Calculated properties

Task: estimate the r2SCAN+rVV10 result for C14H16O2 (space group P-1).
Answer: energy above hull 165 meV/atom, cohesive energy 4.87 eV/atom and density 1.42 g/cm³

Q: What does r2SCAN+U, scaled to measurement give for Mg2O6TeZn (space group Pna21, orthorhombic)?
A: The energy of Mn²⁺'s emission from r2SCAN+U is 1.52 eV.

Task: estimate the r2SCANh result for Ga2Te (space group P42/ncm) (remark: without LO-TO splitting).
Answer: highest zone-center phonon frequency 304 cm-1

Q: What does MACE-MPA-0+D3(BJ) (machine-learned potential) give for GaLuO3 (space group R-3c, rhombohedral) (remark: without LO-TO splitting)?
A: The highest zone-center phonon frequency is 708 cm-1.

Task: estimate the r2SCAN+rVV10 result for C7H14O6 (space group C2).
Answer: shear modulus 8.8 GPa, Young's modulus 22.8 GPa, Poisson ratio 0.29, density 1.58 g/cm³, hydrostatic bulk modulus 16.0 GPa and universal anisotropy index 1.6

Task: estimate the r²SCAN result for a Hf2OZr(30-1) slab (space group Cc, monoclinic).
Answer: surface energy 2.1 J/m2

Task: estimate the r²SCAN result for As2C3Sc8 (space group C2/m, monoclinic).
Answer: states at the Fermi level 0.59 per eV per atom

Task: estimate the rev-vdW-DF2 result for Na6Si3OS8 (space group P21/c).
Answer: calculated least direct gap 3.43 eV

Task: estimate the PBEsol result for a neutral Sn vacancy (site 3 of 4) in SrY2Sn9 (space group P4/mmm) (24-atom cell).
Answer: density of states within about 0.4 eV of the Fermi level 0.496 states/eV per atom

Q: What does r²SCAN give for LuBiO3 (space group C2/c)?
A: The formation energy is -2.5 eV/atom.

Q: What does r2SCAN+rVV10 give for SrSn3Cl8 (space group Pm-3m)?
A: The field gradient Vzz (Sr) is 0.00 ×10²¹ V/m², the field gradient Vzz (Sn) is -0.173 ×10²¹ V/m², the field gradient's asymmetry (Sn) is 0.00, the field gradient Vzz (Cl) is -2.64 ×10²¹ V/m², the field gradient's asymmetry (Cl) is 0.00 and the quadrupole coupling size (Cl) is 5.22 MHz.

Q: What does r2SCAN with HSE06 band edges give for Nb3Sb on diamond(001) (remark: this method failed its lab check)?
A: The electron barrier is 3.81 eV and the hole barrier is 1.49 eV.